Computed values

With r2SCAN+rVV10, we obtain for triclinic C12H20OS4 (P-1) an energy above hull of 139 meV/atom, a cohesive energy of 4.28 eV/atom and a density of 1.46 g/cm³.
Calculations on orthorhombic YOsBeB (Pna21) with DFT-r2SCAN yield a density of 9.32 g/cm³, an energy above competing phases of -30 meV/atom and a cohesive energy of 6.05 eV/atom.
With DFT-HSE06, we obtain for monoclinic Y6GeTe3S2 (C2/m) a computed band gap of 0.0 eV.
With DFT-r2SCAN, we obtain for orthorhombic BaYSi4 (Pbam) a mean Bader basin volume (Ba) of 26.8 Å³, a mean Bader basin volume (Y) of 16.4 Å³ and a mean Bader basin volume (Si) of 23.5 Å³.
With PET-OMAD-S (machine-learned potential), we obtain for tetragonal CdHg2SeTe2 (I-4m2) a lowest optical phonon at the zone centre (negative if imaginary) of 23.53 cm⁻¹.
With r2SCAN+rVV10, we obtain for amorphous Al0.58Si0.35Ba0.07O0.82N0.55 (remark: a learned potential made the glass) a harmonic heat capacity (100 K) of 0.202 J/(g K), a harmonic heat capacity (150 K) of 0.343 J/(g K), a harmonic heat capacity (200 K) of 0.469 J/(g K), a harmonic heat capacity (250 K) of 0.574 J/(g K), a harmonic heat capacity (300 K) of 0.661 J/(g K) and a harmonic heat capacity (400 K) of 0.784 J/(g K).
Calculations on monoclinic BaSr3Pd2 (C2/m) with r2SCAN+rVV10 yield a field gradient Vzz (Ba) of -5.18 ×10²¹ V/m², a field gradient's asymmetry (Ba) of 0.57, a quadrupole coupling size (Ba) of 29.5 MHz and a highest NQR line (Ba) of 15.6 MHz.
With DFT-r2SCAN, we obtain for the monoclinic Ba3LaPt2O9 (100) surface (C2/c) (top layer 2 O, then O) a surface energy of 1.0 J/m².
Calculations on triclinic C18H15NO3 (P-1) with r2SCAN+rVV10 yield a computed band gap of 2.6 eV.
Calculations on conduction-band electrons in monoclinic Mg(BF4)F (C2/c) with HSE06 + spin-orbit coupling yield a Seebeck coefficient at 300 K (doping 1e+18 per cm³) of -430 μV/K, a Seebeck coefficient at 300 K (doping 1e+19 per cm³) of -237 μV/K and a Seebeck coefficient at 300 K (doping 1e+20 per cm³) of -82 μV/K.
Calculations on triclinic C28H18Eu2N4O16S2 (P-1) with r2SCAN+rVV10 yield an elastic constant (C11) of 62.4 GPa, an elastic constant (C12) of 32.2 GPa, an elastic constant (C13) of 20.0 GPa, an elastic constant (C22) of 82.3 GPa, an elastic constant (C23) of 11.7 GPa and an elastic constant (C33) of 36.0 GPa.
With DFT-HSE06, we obtain for Ca2MgZn3 (R-3m) a lowest optical phonon at the zone centre (negative if imaginary) of 78.20 cm⁻¹.